Within r2SCAN, the (10-10) surface of La3NiInS7 (space group P63) (remark: on (10−10), next to In and S) is found to have an energy of H2's fragments side by side in r2SCAN of 0.52 eV.